r²SCAN+rVV10 with HSE06 band edges predicts that Ge vacancy in Ge4TeSe3 (space group R3m) (site 9b at 0.16 0.84 0.33) (remark: Its formation energy is below zero at every Fermi level, so either the crystal takes up this defect in bulk, or a competing phase that would limit it isn't listed) has a (-1/0) acceptor level above the valence band of 0.00 eV, a (-1/0) acceptor level below the conduction band of 0.36 eV, a (-2/-1) double acceptor level above the valence band of 0.01 eV and a (-2/-1) double acceptor level below the conduction band of 0.35 eV.

r2SCAN predicts that monoclinic Au-In-Ga compound Au7In2Ga2 (space group C2/m, #12) has an unscreened Drude plasma frequency ħω_p of 5.68 eV, a lowest principal unscreened plasma frequency of 4.64 eV, a position of the lowest plasmon resonance of 10.53 eV, a plasmonic figure of merit −ε′/ε″ at 633 nm of 0.86, a solar absorptance αs (opaque) of 24 % and a daylight transmission at 10 nm thickness of 21 %.

a dielectric-dependent hybrid with spin–orbit coupling predicts that β-(Al0.75Ga0.25)2O3/β-Al1.25In0.25Ga0.5O3 on β-Al1.25In0.25Ga0.5O3(−201) (remark: this method failed a lab check: barrier for holes) has a valence band discontinuity ΔEv (positive if higher in β-(Al0.75Ga0.25)2O3) of -0.297 eV.

optPBE-vdW gives tetragonal Pd-Au-Cu compound Pd2AuCu3 (space group P4/mmm, #123) (remark: without LO-TO splitting) a highest optical phonon frequency at Γ of 198 1/cm.

r2SCAN gives orthorhombic scandium cobalt germanide (Sc2Co3Ge4) (space group Cmce, #64) a DOS at EF of 0.41 per eV per atom.

AM05 gives trigonal zinc nickel antimonide (ZnNiSb2) (space group P-3m1, #164) a V/N of 19.2 A^3/atom.

r2SCAN predicts that orthorhombic Nb-Pd-Au compound NbPd6Au5 (space group Cmmm, #65) has a real part of the dielectric function at 633 nm of -11 and an imaginary part of the dielectric constant at a wavelength of 633 nm of 35.

DD-RSH-CAM gives the V_{O} defect in orthorhombic lithium tantalate (space group Pnma, #62) (site 4c at 0.39 0.25 0.69) (remark: further charges may be stable) a (+1/+2) double donor level above the valence band of 4.79 eV, a (+1/+2) double donor level below the conduction band of 0.64 eV, a (0/+1) donor level above the valence band of 5.00 eV and a (0/+1) donor level below the conduction band of 0.43 eV.